DFT results

With HSE, we obtain for CrFe4Pd [F-43m, no. 216] a cell volume (Z = 4) of 336.7 Å³ and a volume per atom of 14.03 Å³.
With PET-OMAD-S (machine-learned potential), we obtain for Ag2Cu2SeTe [P4mm] a cell volume of 108.8 Å³ and a number of formula units Z of 1.
With GGA-PBEsol, we obtain for La2RhAl4Ge2 [I4/mmm, no. 139] a cell volume of 366.9 Å³ and a number of formula units Z of 2.
Calculations on IrPt2Al4 [C2/m, no. 12] with HSE yield a cell volume (Z = 2) of 211.1 Å³.
Calculations on FrKAg2Te2 [P-3m1, no. 164] with r²SCAN yield a cell volume (6 atoms) of 212.1 Å³ and a volume per atom of 35.35 Å³.
Calculations on Ti3Ru3Si2Ge [P-6, no. 174] with r²SCAN yield a cell volume of 129.6 Å³, a number of atoms in the cell of 9 and a volume per atom of 14.40 Å³.
With GGA-PBEsol, we obtain for Ba2AuP [Fm-3m, no. 225] a cell volume of 462.9 Å³, a number of atoms in the cell of 16 and a volume per atom of 28.93 Å³.
Calculations on CaY2Cu [P4/mmm, no. 123] with SCAN yield a cell volume (Z = 1) of 115.7 Å³.
With MACE-MPA-0+D3(BJ) (machine-learned potential), we obtain for NaLi2Sb [P63mc, no. 186] a cell volume (Z = 2) of 171.9 Å³ and a volume per atom of 21.49 Å³.
With r²SCAN, we obtain for AgCuS [P21/m] a cell volume (Z = 6) of 304.9 Å³.
With r2SCAN+rVV10, we obtain for Cs4TaP3 [Immm, no. 71] a cell volume (32 atoms) of 1331 Å³.
Calculations on Cs20ReAs3S16F8 [Amm2] with r²SCAN yield a cell volume of 3506 Å³, a number of atoms in the cell of 96 and a volume per atom of 36.52 Å³.
Calculations on LaAuSe2 [C2/m] with GGA-PBEsol yield a cell volume of 230.1 Å³ and a number of atoms in the cell of 8.
With MACE-MPA-0 (machine-learned potential), we obtain for MgNiFe4O8 [R3m] a cell volume (hexagonal axes) of 471.6 Å³ and a number of atoms in the cell of 42.
With MS0, we obtain for SiSn [Pmma, no. 51] a cell volume of 107.2 Å³ and a number of formula units Z of 2.
With rev-vdW-DF2, we obtain for Bi4Te3 [R-3m, no. 166] a cell volume (hexagonal axes, Z = 6) of 1471 Å³.